Li2AuF5 [Cmcm] | LDA (remark: doubtful: it relaxed to a cell whose proportions differ from the given one's by over 8%) | cell volume V (Z = 4) 411.2 Å³ | volume per atom 12.85 Å³
CsTaOBrF3 [P1, no. 1] | vdW-DF3-opt1 | cell volume V 151.8 Å³ | number of atoms in the cell 7
Ir3Si2 [P-6m2, no. 187] | r2SCAN | cell volume V 74.95 Å³ | number of atoms in the cell 5
SiGe15 [P3m1] | r2SCAN | cell volume V 361.9 Å³ | number of formula units Z 1
Zr4FeCo [I422, no. 97] | r2SCAN | cell volume V (12 atoms) 225.1 Å³
gamma-GeSe [P63mc] | rev-vdW-DF2 | cell volume V (8 atoms) 191.2 Å³
Na2CeAg2S4 [C2/m, no. 12] | r2SCAN | cell volume V 403.6 Å³ | number of formula units Z 2
CeMnCo4 [F-43m] | r2SCAN | cell volume V (24 atoms) 336.5 Å³
L21 Ni2MnIn | revTPSS | cell volume V 211.5 Å³ | number of formula units Z 4
Nb2WCo4Cu [Pmmm, no. 47] | SevenNet-l3i5 (machine-learned potential) | cell volume V (Z = 1) 105.1 Å³ | volume per atom 13.14 Å³
Al4P2AsSb [P3m1, no. 156] | r2SCAN | cell volume V 185.4 Å³ | number of formula units Z 1
Y2GeMoS8 [I-4m2] | PBEsol | cell volume V 581.6 Å³ | number of formula units Z 2
Na2AlNiO4 [P2/m, no. 10] | PBEsol (remark: not the ground state) | cell volume V 76.74 Å³ | number of atoms in the cell 8
In4Al3N2P5 [R3m] | PET-OMat-S (machine-learned potential) | cell volume V (hexagonal axes, 42 atoms) 873.3 Å³
Co2Pd2Cu3 [Imm2, no. 44] | EAM (force field) | cell volume V 177.1 Å³ | number of atoms in the cell 14
MoFeCo4Al2 [R-3m, no. 166] | r2SCAN | cell volume V (hexagonal axes, Z = 3) 287.9 Å³ | volume per atom 12.00 Å³